{"compound": "MgAs2O6", "space_group": "P-31m, trigonal", "method": "r2SCAN meta-GGA", "electron Fröhlich coupling constant": 1.55, "e⁻ polaron binding energy [meV]": 130, "e⁻ polaron eff. mass [m0]": 0.53, "average LO phonon energy [meV]": 82}
{"compound": "half-Heusler BiRhHf", "method": "r2SCAN meta-GGA", "electron Fröhlich coupling constant": 0.131, "e⁻ polaron binding energy [meV]": 3.4, "e⁻ polaron eff. mass [m0]": 0.17, "Fröhlich polaron coupling constant for holes": 0.215, "h⁺ polaron binding energy [meV]": 5.6, "polaron mass for holes [m0]": 0.47}